Computed values

Ac1 Ba1 Mn1 N4 (space group P2$_{1}$/m) by DFT-r2SCAN => electron occupation of the 5p subshell per barium atom 5.9, normalized first moment of the occupied Ba 5p projected density of states about the VBM -11.67 eV, electron occupation of the 3d subshell per manganese atom 5.0, normalized first moment of the occupied Mn 3d projected density of states about the VBM -3.76 eV, electron occupation of the 6d subshell per actinium atom 1.3, normalized first moment of the occupied Ac 6d projected density of states about the VBM -2.37 eV
Cs2LaCeSe4 (space group P-3m1) by r2SCAN+rVV10 => electron occupation of the 5p subshell per cesium atom 6.0, normalized first moment of the occupied Cs 5p projected density of states about the VBM -9.36 eV, electron occupation of the 5d subshell per lanthanum atom 1.7, electron occupation of the 4f subshell per lanthanum atom 0.2, normalized first moment of the occupied La 4f projected density of states about the VBM -2.04 eV, electron occupation of the 5d subshell per cerium atom 1.7
C6 K4 N6 V1 (space group P2$_{1}$/c) by DFT-r2SCAN => electron occupation of the 2p subshell per nitrogen atom 3.7, normalized first moment of the occupied N 2p projected density of states about the VBM -4.23 eV
KTlPaI6 (space group P-31c) by r2SCAN+rVV10 => electron occupation of the 3p subshell per potassium atom 6.0, normalized first moment of the occupied K 3p projected density of states about the VBM -14.02 eV, electron occupation of the 6s subshell per thallium atom 2.0, normalized first moment of the occupied Tl 6s projected density of states about the VBM -5.06 eV, electron occupation of the 6p subshell per thallium atom 0.9, electron occupation of the 6d subshell per protactinium atom 2.4